Simulation summary

Within r2SCAN, CeNi2As2 in P4/nmm is found to have a heat of formation of -0.90 eV per atom.
Within r2SCAN shifted to the HSE06 gap, orthorhombic CO3Ra in Pnma, orthorhombic is found to have a direct-transition absorption onset at α = 1 × 10⁴ cm⁻¹ of 7.18 eV, a theoretical onset energy in excess of the band gap Eg of 0.95 eV, a direct-transition absorption onset at α = 10 × 10⁴ cm⁻¹ of 7.87 eV, an α_dir(589 nm) of 0.00 per μm and a η_max of an ideal 0.5 μm thick solar cell (direct transitions only) of 0.0 %.
LaYCuAg in F-43m was studied in r2SCAN, where its theoretical electronic band gap equals 0.00 eV.
monoclinic Ag2BaSSiTe3 in Cm, monoclinic was studied in HSE06 with spin–orbit coupling, where its intrinsic Seebeck coefficient at 600 K with DOS scattering equals 101 μV K⁻¹ and its intrinsic Seebeck coefficient at 900 K with DOS scattering equals 75 μV K⁻¹.
monoclinic F6LaMo in C2/m, monoclinic was studied in r2SCAN+U shifted to the HSE06 gap, where its long-wavelength index of refraction equals 1.62, its high-frequency dielectric constant equals 2.62, its RI at 589 nm equals 1.63, its birefringence Δn at long wavelengths equals 0.068, its optical birefringence at 589 nm equals 0.072 and its reciprocal dispersive power equals 61.
Within r2SCAN+U+rVV10, monoclinic CrO15P5 in Pc, monoclinic is found to have a mean Bader basin volume V_Bader of Cr of 7.6 Å³, a mean Bader basin volume V_Bader of P of 2.9 Å³ and a mean Bader basin volume V_Bader of O of 16.2 Å³.
Within r2SCAN, monoclinic O6OsSr2Zr in C2/m, monoclinic is found to have a net magnetization of 0.20 Bohr magnetons per atom.
Within r2SCAN, tetragonal AlGe2Y2 in P4/mbm, tetragonal is found to have a compression modulus of 82 GPa.